Computed values

Within r²SCAN+U+rVV10, Tl2BaMnCl6 (P21/c, no. 14) is found to have an EFG Vzz (Mn) of 0.48 ×10²¹ V/m², a quadrupole asymmetry parameter for manganese of 0.73, an abs(CQ) for Mn of 3.82 MHz and a highest pure quadrupole resonance frequency of manganese of 1.05 MHz. Within r²SCAN+rVV10, Ni5Ga2Te4 (P-3m1, no. 164) is found to have an EFG Vzz (Ga) of 7.20 ×10²¹ V/m², a quadrupole asymmetry parameter for gallium of 0.00, an abs(CQ) for Ga of 29.8 MHz and a highest pure quadrupole resonance frequency of gallium of 14.9 MHz. Within r2SCAN, Zr2RuPtSb2 (I-42d) is found to have an EFG Vzz (Zr) of 1.36 ×10²¹ V/m², a quadrupole asymmetry parameter for zirconium of 0.99, an abs(CQ) for Zr of 5.80 MHz, a highest pure quadrupole resonance frequency of zirconium of 1.54 MHz, an EFG Vzz (Ru) of 0.55 ×10²¹ V/m² and a quadrupole asymmetry parameter for ruthenium of 0.00. Within r2SCAN, Co2Ni3 (R-3m, no. 166) is found to have an EFG Vzz (Co) of 3.00 ×10²¹ V/m², a quadrupole asymmetry parameter for cobalt of 0.00, an abs(CQ) for Co of 30.5 MHz and a highest pure quadrupole resonance frequency of cobalt of 6.53 MHz. Within r²SCAN+rVV10, C12H25NO13 (P1, no. 1) is found to have an EFG Vzz (N) of -5.26 ×10²¹ V/m², a quadrupole asymmetry parameter for nitrogen of 0.36, an abs(CQ) for N of 2.60 MHz and a highest pure quadrupole resonance frequency of nitrogen of 2.18 MHz. La6SiP2Te3 (C2/m, no. 12) was studied in r²SCAN+rVV10, where its EFG Vzz (Si) equals 0.37 ×10²¹ V/m², its quadrupole asymmetry parameter for silicon equals 0.34, its EFG Vzz (P) equals 0.42 ×10²¹ V/m² and its quadrupole asymmetry parameter for phosphorus equals 0.54. Sr4Ni (Pm-3m, no. 221) was studied in r2SCAN, where its EFG Vzz (Ni) equals 0.00 ×10²¹ V/m². Within r2SCAN, Ag2AuGa2 (C2/c) is found to have an EFG Vzz (Ag) of 4.78 ×10²¹ V/m², a quadrupole asymmetry parameter for silver of 0.47, an EFG Vzz (Ga) of 8.01 ×10²¹ V/m², a quadrupole asymmetry parameter for gallium of 0.85, an abs(CQ) for Ga of 33.1 MHz and a highest pure quadrupole resonance frequency of gallium of 18.4 MHz. Within r2SCAN, Cs3Na2ScF9 (P-3m1, no. 164) is found to have an EFG Vzz (Na) of -0.14 ×10²¹ V/m², a quadrupole asymmetry parameter for sodium of 0.00, an abs(CQ) for Na of 0.352 MHz, a highest pure quadrupole resonance frequency of sodium of 0.176 MHz, an EFG Vzz (Sc) of 0.07 ×10²¹ V/m² and a quadrupole asymmetry parameter for scandium of 0.00. Tl3PbBr5 (P212121, no. 19) was studied in r²SCAN+rVV10, where its EFG Vzz (Pb) equals -9.31 ×10²¹ V/m² and its quadrupole asymmetry parameter for lead equals 0.35. Within r2SCAN, Sc2InSi (Amm2, no. 38) is found to have an EFG Vzz (In) of 7.85 ×10²¹ V/m², a quadrupole asymmetry parameter for indium of 0.99, an abs(CQ) for In of 147 MHz, a highest pure quadrupole resonance frequency of indium of 22.4 MHz, an EFG Vzz (Si) of -1.56 ×10²¹ V/m² and a quadrupole asymmetry parameter for silicon of 0.30. CrCo2Ir (Cmcm, no. 63) was studied in r2SCAN, where its EFG Vzz (Cr) equals 1.20 ×10²¹ V/m², its quadrupole asymmetry parameter for chromium equals 0.91, its abs(CQ) for Cr equals 4.36 MHz, its highest pure quadrupole resonance frequency of chromium equals 2.46 MHz, its EFG Vzz (Co) equals 1.32 ×10²¹ V/m² and its quadrupole asymmetry parameter for cobalt equals 0.42. Within r2SCAN, HfZr3Ir2 (Pmc21) is found to have an EFG Vzz (Hf) of -10.9 ×10²¹ V/m², an abs(CQ) for Hf of 884 MHz and a highest pure quadrupole resonance frequency of hafnium of 187 MHz. CoNi2Cu (R-3m, no. 166) was studied in r2SCAN, where its EFG Vzz (Co) equals 2.89 ×10²¹ V/m², its quadrupole asymmetry parameter for cobalt equals 0.00, its abs(CQ) for Co equals 29.4 MHz, its highest pure quadrupole resonance frequency of cobalt equals 6.30 MHz, its EFG Vzz (Ni) equals -0.20 ×10²¹ V/m² and its quadrupole asymmetry parameter for nickel equals 0.00. C15H11Cl2NO2 (P-1, no. 2) was studied in r²SCAN+rVV10, where its EFG Vzz (N) equals -5.82 ×10²¹ V/m², its quadrupole asymmetry parameter for nitrogen equals 0.72, its abs(CQ) for N equals 2.87 MHz and its highest pure quadrupole resonance frequency of nitrogen equals 2.67 MHz. Within r2SCAN, NiS (P42/mnm, no. 136) is found to have an EFG Vzz (Ni) of 3.77 ×10²¹ V/m², a quadrupole asymmetry parameter for nickel of 0.60, an abs(CQ) for Ni of 14.8 MHz, a highest pure quadrupole resonance frequency of nickel of 7.82 MHz, an EFG Vzz (S) of -0.97 ×10²¹ V/m² and a quadrupole asymmetry parameter for sulfur of 0.35. Within r2SCAN, ScZr2Rh (Immm, no. 71) is found to have an EFG Vzz (Sc) of 1.79 ×10²¹ V/m², a quadrupole asymmetry parameter for scandium of 0.51, an abs(CQ) for Sc of 9.53 MHz, a highest pure quadrupole resonance frequency of scandium of 1.99 MHz, an EFG Vzz (Zr) of 8.66 ×10²¹ V/m² and a quadrupole asymmetry parameter for zirconium of 0.36. Within r²SCAN+rVV10, C22H10Cl2F2O4 (P21/c, no. 14) is found to have an EFG Vzz (Cl) of 35.9 ×10²¹ V/m², a quadrupole asymmetry parameter for chlorine of 0.07, an abs(CQ) for Cl of 70.9 MHz, a highest pure quadrupole resonance frequency of chlorine of 35.5 MHz, an EFG Vzz (F) of 27.3 ×10²¹ V/m² and a quadrupole asymmetry parameter for fluorine of 0.22. Within r2SCAN, Zr2Ga2Al (Fdd2, no. 43) is found to have an EFG Vzz (Zr) of -2.62 ×10²¹ V/m², a quadrupole asymmetry parameter for zirconium of 0.87, an abs(CQ) for Zr of 11.2 MHz, a highest pure quadrupole resonance frequency of zirconium of 3.01 MHz, an EFG Vzz (Ga) of 6.94 ×10²¹ V/m² and a quadrupole asymmetry parameter for gallium of 0.58. Within r2SCAN, Ta3Nb4Co6 (R-3m, no. 166) is found to have an EFG Vzz (Co) of 1.65 ×10²¹ V/m², a quadrupole asymmetry parameter for cobalt of 0.67, an abs(CQ) for Co of 16.8 MHz and a highest pure quadrupole resonance frequency of cobalt of 3.43 MHz. Within r²SCAN+rVV10, C10H14Cl2MnN2O2 (P-1, no. 2) is found to have an EFG Vzz (N) of -7.34 ×10²¹ V/m², a quadrupole asymmetry parameter for nitrogen of 0.19, an abs(CQ) for N of 3.63 MHz, a highest pure quadrupole resonance frequency of nitrogen of 2.89 MHz, an EFG Vzz (Mn) of -4.83 ×10²¹ V/m² and a quadrupole asymmetry parameter for manganese of 0.59. Within r²SCAN+U+rVV10, K3NaMn2Cl9 (P-3m1, no. 164) is found to have an EFG Vzz (Na) of -0.19 ×10²¹ V/m², a quadrupole asymmetry parameter for sodium of 0.00, an abs(CQ) for Na of 0.486 MHz, a highest pure quadrupole resonance frequency of sodium of 0.243 MHz, an EFG Vzz (Mn) of 0.54 ×10²¹ V/m² and a quadrupole asymmetry parameter for manganese of 0.00. CsPb2F7 (Cmmm, no. 65) was studied in r2SCAN, where its EFG Vzz (Cs) equals -7.01 ×10²¹ V/m², its quadrupole asymmetry parameter for cesium equals 0.86, its abs(CQ) for Cs equals 0.582 MHz, its highest pure quadrupole resonance frequency of cesium equals 0.115 MHz, its EFG Vzz (Pb) equals 6.45 ×10²¹ V/m² and its quadrupole asymmetry parameter for lead equals 0.39. NiIn6 (P4/mmm) was studied in r2SCAN, where its EFG Vzz (Ni) equals -0.65 ×10²¹ V/m², its quadrupole asymmetry parameter for nickel equals 0.00, its abs(CQ) for Ni equals 2.53 MHz and its highest pure quadrupole resonance frequency of nickel equals 1.26 MHz. Within r2SCAN, Ca2MgIn6 (P6/mmm) is found to have an EFG Vzz (Ca) of 0.08 ×10²¹ V/m², a quadrupole asymmetry parameter for calcium of 0.00, an abs(CQ) for Ca of 0.081 MHz, a highest pure quadrupole resonance frequency of calcium of 0.017 MHz, an EFG Vzz (Mg) of -0.25 ×10²¹ V/m² and a quadrupole asymmetry parameter for magnesium of 0.00. Within r2SCAN, CaNiGe (P21/c, no. 14) is found to have an EFG Vzz (Ca) of -1.08 ×10²¹ V/m², a quadrupole asymmetry parameter for calcium of 0.22, an abs(CQ) for Ca of 1.06 MHz, a highest pure quadrupole resonance frequency of calcium of 0.227 MHz, an EFG Vzz (Ni) of -1.65 ×10²¹ V/m² and a quadrupole asymmetry parameter for nickel of 0.60. Within r2SCAN, CrRu6Al5 (Cmmm, no. 65) is found to have an EFG Vzz (Cr) of -0.29 ×10²¹ V/m², a quadrupole asymmetry parameter for chromium of 0.76, an abs(CQ) for Cr of 1.06 MHz and a highest pure quadrupole resonance frequency of chromium of 0.580 MHz. Within r²SCAN+rVV10, InSeCl (P21/c) is found to have an EFG Vzz (Cl) of -3.87 ×10²¹ V/m², a quadrupole asymmetry parameter for chlorine of 0.94, an abs(CQ) for Cl of 7.64 MHz and a highest pure quadrupole resonance frequency of chlorine of 4.34 MHz. Cs2SrUSe4 (P2/m) was studied in r²SCAN+rVV10, where its EFG Vzz (Sr) equals 2.83 ×10²¹ V/m², its quadrupole asymmetry parameter for strontium equals 0.70, its abs(CQ) for Sr equals 20.8 MHz and its highest pure quadrupole resonance frequency of strontium equals 3.33 MHz. CsLiCdP2O7 (Pmc21, no. 26) was studied in r2SCAN, where its EFG Vzz (Li) equals 0.07 ×10²¹ V/m², its quadrupole asymmetry parameter for lithium equals 0.91, its abs(CQ) for Li equals 0.067 MHz, its highest pure quadrupole resonance frequency of lithium equals 0.038 MHz, its EFG Vzz (Cd) equals 4.40 ×10²¹ V/m² and its quadrupole asymmetry parameter for cadmium equals 0.66. Within r²SCAN+U, Sr4Mn3Ge3O15 (P63/m, no. 176) is found to have an EFG Vzz (Mn) of -1.38 ×10²¹ V/m², a quadrupole asymmetry parameter for manganese of 0.58, an abs(CQ) for Mn of 11.0 MHz, a highest pure quadrupole resonance frequency of manganese of 3.13 MHz, an EFG Vzz (Ge) of 4.21 ×10²¹ V/m² and a quadrupole asymmetry parameter for germanium of 0.03. Ba2Pd4ZnGe3 (P-4m2, no. 115) was studied in r2SCAN, where its EFG Vzz (Ba) equals 3.36 ×10²¹ V/m², its quadrupole asymmetry parameter for barium equals 0.51, its abs(CQ) for Ba equals 19.2 MHz, its highest pure quadrupole resonance frequency of barium equals 9.98 MHz, its EFG Vzz (Zn) equals 4.00 ×10²¹ V/m² and its quadrupole asymmetry parameter for zinc equals 0.00.